Simulation summary

CuBiTe2 [R3m, #160] | PET-OMat-S (machine-learned potential) | unit cell volume (hexagonal axes): 400.7 Å³ | number of atoms in the cell: 12
SiBiTe3 [P-31m, #162] | r2SCAN+D3(BJ) | unit cell volume (Z = 2): 336.6 Å³ | volume per atom: 33.66 Å³